Simulation summary

[DFT-r2SCAN] SrCdO2 (space group R-3m): conventional cell volume (hexagonal axes, 12 atoms) = 179.7 Å³
[DFT-PBE] fcc Ni: cell volume V = 43.56 Å³, number of atoms in the cell = 4
[DFT-r2SCAN] Sc3RuRh2Ge3 (space group Amm2): unit-cell volume = 293.9 Å³, number of atoms in the cell = 18
[AM05] ZrRuAu2 (space group P4/mmm): volume of the unit cell (Z = 1) = 65.67 Å³
[r2SCAN+rVV10] Ni5Al4Se12 (space group P2/m): unit-cell volume (21 atoms) = 431.1 Å³
[DFT-PBE] TiSi2O6 (space group C222): volume of the unit cell (Z = 2) = 286.6 Å³
[DFT-r2SCAN] Ti4Co3IrAs4 (space group P-43m): unit cell volume (Z = 1) = 181.4 Å³
[DFT-r2SCAN] Sc4RhPt2Pd (space group R-3m): unit-cell volume (hexagonal axes) = 420.4 Å³, number of formula units Z = 3
[DFT-r2SCAN] ScHf2Rh2 (space group Cmcm): volume of the unit cell (20 atoms) = 360.8 Å³, volume per atom = 18.04 Å³
[SevenNet-l3i5 (machine-learned potential)] YCuAl5 (space group P4/mmm): unit cell volume = 126.4 Å³, number of atoms in the cell = 7
[DFT-HSE06] BaSrYTaO6 (space group I-4): unit cell volume (20 atoms) = 290.7 Å³
[r2SCAN+rVV10] PbPdF8 (space group P-1): unit-cell volume (Z = 1) = 127.9 Å³, volume per atom = 12.79 Å³
[DFT-r2SCAN] UFeC2 (space group P4/nmm): conventional cell volume (Z = 2) = 92.72 Å³, volume per atom = 11.59 Å³
[r2SCAN+rVV10] Cs2Na2P2Se6 (space group C2/m): unit cell volume (24 atoms) = 787.7 Å³, volume per atom = 32.82 Å³
[r2SCANh] Cu6Cd6Al5GeS18 (space group Pm): volume of the unit cell = 1488 Å³, number of atoms in the cell = 72
[DFT-HSE06] Hg6S5Se (space group C2/m): volume of the conventional unit cell = 512.3 Å³, number of formula units Z = 2, volume per atom = 21.34 Å³
[DFT-r2SCAN] LiPaO3 (space group Pnma): volume of the conventional unit cell = 218.8 Å³, number of atoms in the cell = 20
[DFT-r2SCAN] spinel ZnIn2O4 (space group Fd-3m): unit cell volume (Z = 8) = 711.2 Å³, volume per atom = 12.70 Å³
[r2SCAN+U] Ca2CoGaO5 (space group P1): unit cell volume (18 atoms) = 216.9 Å³
[DFT-r2SCAN] Hf2MnB2 (space group P4/mbm): unit cell volume (Z = 2) = 123.0 Å³, volume per atom = 12.30 Å³
[PET-OMat-S (machine-learned potential)] Bi2Te5 (space group Fdd2): unit-cell volume = 2193 Å³, number of atoms in the cell = 56
[r2SCAN+rVV10] RaDyAgTe3 (space group Cmcm): conventional cell volume = 791.0 Å³, number of formula units Z = 4, volume per atom = 32.96 Å³
[DFT-r2SCAN] Hf2C (space group Fd-3m): unit cell volume = 789.6 Å³, number of atoms in the cell = 48
[DFT-r2SCAN] α-Bi: cell volume V (hexagonal axes) = 219.7 Å³, number of atoms in the cell = 6
[PET-OMat-S (machine-learned potential)] Ni6Zn2N (space group Fm-3m): unit cell volume (Z = 4) = 389.0 Å³, volume per atom = 10.81 Å³
[DFT-r2SCAN] ScNi2Ge (space group P6_3/mmc): cell volume V = 113.0 Å³, number of atoms in the cell = 8
[DFT (LDA)] MnS (space group R-3m): volume of the conventional unit cell (hexagonal axes, Z = 3) = 92.04 Å³
[DFT-PBEsol] Hf4Pd3Au (space group Pm): cell volume V (Z = 1) = 147.4 Å³
[DFT-r2SCAN] Mg2Rh5SnSi2 (space group P4/mbm): unit cell volume = 305.4 Å³, number of formula units Z = 2
[DFT-r2SCAN] AcPtP (space group I4_1md): unit cell volume (Z = 4) = 273.5 Å³
[DFT-PBEsol] Sn2SeS3 (space group C2): unit cell volume = 340.5 Å³, number of formula units Z = 2
[DFT-PBE] Sr2HgB2O6 (space group R-3m): volume of the conventional unit cell (hexagonal axes) = 447.3 Å³, number of atoms in the cell = 33